Computed values

## Rb2MoOCl5 (space group I4mm)
MACE-MPA-0 (machine-learned potential) results
remark: doubtful: it relaxed to a cell whose proportions differ from the given one's by over 8%
unit cell volume (18 atoms): 516.9 Å³

## tetragonal NiSmSb2 (space group No. 129)
DFT-r2SCAN results
unit cell volume: 184.1 Å³
number of formula units Z: 2

## monoclinic Mo3Ta4 (space group No. 12)
PET-OMAD-S (machine-learned potential) results
unit cell volume: 231.6 Å³
number of formula units Z: 2

## Sc2TaNbO8 (space group Cmmm)
r²SCAN+D3(BJ)-ATM results
unit cell volume: 283.4 Å³
number of formula units Z: 2